First-principles data

compound; space group; functional; energy width of the hyperbolic regime [eV]; metric chroma (C*); color coordinate L*; CIELAB red–green component; CIELAB b*; smallest principal plasma frequency ħω_p [eV]
NiAs-type NiBi; -; r2SCAN meta-GGA; 0.00; 5; 78.4; 5; -1; 5.87
PuIn₅; Cmmm; r2SCAN meta-GGA; 0.00; 1; 88.9; 0.00; -1; 2.66
Co3Sn2; Pnma; r2SCAN meta-GGA; 0.00; 7; 77.3; 1; 7; 3.37
CuSc₆S₈; Fm3̄m; r2SCAN meta-GGA; 0.00; 15; 49; 15; 3; 4.04
Ca2TlPb5; Pbam; r²SCAN+rVV10; 0.00; 2; 93; 1; 2; 5.48
Heusler Co2MnGa; Fm-3m; r2SCAN meta-GGA; 0.00; 6; 76; 0.00; -6; 3.27
W₂As₃; C2/m; r2SCAN meta-GGA; 0.00; 0.0; 72.1; 0.00; 0.0; 2.12
Al₁₀Si₂P₇; I4̄m2; r2SCAN meta-GGA; 0.39; 9; 63; 4; -8; 0.13